First-principles data

At the r2SCAN+rVV10 level, a (1 1 0) slab of MgCdGe2As4 (I-4) (As termination above CdGe, from the bulk band edges) shows a valence band maximum below the vacuum level of 5.25 eV.

According to HSE06, a (1 0 0) slab of ZnTa2N4 (Fd-3m) (half a layer of Zn termination above 2 N, from the bulk band edges) has a valence band maximum below the vacuum level of 5.78 eV.

According to LDA, a (1 0 0) slab of CdHg2Zn2Te5 (I-4m2) (d_slab = 4.5 Å) has a valence band maximum below the vacuum level of 5.28 eV.

At the r2SCAN+rVV10 level, a (1 1 0) slab of Na2HgO2 (I4/mmm) shows a valence band maximum below the vacuum level of 4.97 eV.

According to HSE06, a (0 1 0) slab of ZnFe2(AsO4)2(OH)2 (P21/c) (OH (out of FeAsO3H) termination above O, FeAsO2 (out of FeAsO3H), O, Zn, O and FeAsO3H, from the bulk band edges) has a valence band maximum below the vacuum level of 11.13 eV.

At the HSE06 level, the (11-20) surface of YBi2ScO6 (R3) (ending in O over O, O and YBi2Sc, from the bulk band edges) shows a valence band maximum below the vacuum level of 6.78 eV.

According to r2SCAN, a (0 0 1) slab of double perovskite Sr2NdSbO6 (O termination above 2 Sr, from the bulk band edges) (remark: 4f levels left out) has a valence band maximum below the vacuum level of 4.55 eV.

At the HSE06 level, a (1 0 0) slab of barium yttrium oxide (BaY2O4) (Pnma) (half a layer of Ba termination above O, from the bulk band edges) shows a valence band maximum below the vacuum level of 4.00 eV.

According to r2SCAN, a (10-110) slab of Be2(BO3)F (R-3c) (half a layer of F termination above O, from the bulk band edges) has a valence band maximum below the vacuum level of 9.28 eV.

At the LDA level, a (0 1 0) slab of Ge5S2Se2Te (Cm) (d_slab = 7.8 Å) shows a valence band maximum below the vacuum level of 5.07 eV.

At the r2SCAN+D3(BJ) level, a freestanding sheet of W2Se3Te (Pm) (1-layer) (remark: doubtful) shows a valence band maximum below the vacuum level of 5.25 eV.

According to r2SCAN, a (1 0 0) slab of BaLaMgRuO6 (I-4) has a valence band maximum below the vacuum level of 5.52 eV.

At the HSE06 level, a (1 0 0) slab of ZnMnSi2O6 (C2/c) (O termination above O, Si, half a layer of O and ZnMn, from the bulk band edges) shows a valence band maximum below the vacuum level of 7.92 eV.

According to r2SCAN+rVV10, a (1 0 0) slab of NbCu3Po4 (P-43m) has a valence band maximum below the vacuum level of 4.27 eV.

According to HSE06, a (10-10) slab of K2AgNiBr6 (R-3) (d_slab = 6.3 Å) (remark: doubtful) has a valence band maximum below the vacuum level of 6.89 eV.

At the r2SCAN level, the (010) surface of Ba2TiS3Se (Immm) (4.9 Å film) shows a valence band maximum below the vacuum level of 4.71 eV.

At the r2SCAN+rVV10 level, a (10-17) slab of SrCaSeS (R3m) (half a layer of Ca termination above S, from the bulk band edges) shows a valence band maximum below the vacuum level of 4.51 eV.

According to r2SCAN, a (1 1 0) slab of M-fergusonite terbium niobate (TbO termination above O, from the bulk band edges) (remark: 4f levels left out) has a valence band maximum below the vacuum level of 5.63 eV.

At the r2SCAN+rVV10 level, the (001) surface of Fe2Se3S (P21) (no spin) shows a valence band maximum below the vacuum level of 5.15 eV.

At the HSE06 level, a (1 1 1) slab of thortveitite-type indium germanate (C2/m) (O termination above InO, from the bulk band edges) shows a valence band maximum below the vacuum level of 8.56 eV.

At the HSE06 level, the (311) surface of α-Sn (Fd-3m) (9.9 Å film, hydrogen-capped) shows a valence band maximum below the vacuum level of 5.11 eV.

According to HSE06, a (0 1 0) slab of SrCaCoF7 (Pnma) (F termination above F and SrCaCoF3, from the bulk band edges) has a valence band maximum below the vacuum level of 9.87 eV.

According to r2SCAN, a (1 1 -2) slab of BaSi(PO4)2 (C2/m) has a valence band maximum below the vacuum level of 7.49 eV.

At the HSE06 level, a (0 0 1) slab of Ca4Sb2S (I-42d) (half a layer of S termination above 2 Ca, from the bulk band edges) shows a valence band maximum below the vacuum level of 3.80 eV.